DFT results

r²SCAN predicts that ZrIrPdIn (F-43m) has a G-modulus of 35.6 GPa, a Young's modulus of elasticity of 100 GPa, a Poisson coefficient of 0.41, a mass density of 12 g cm⁻³, a bulk modulus of elasticity of 179 GPa and a universal elastic anisotropy index of 6.7. r²SCAN gives MgRu5 (Pbcm) a volume per atom of 14 Å^3/atom.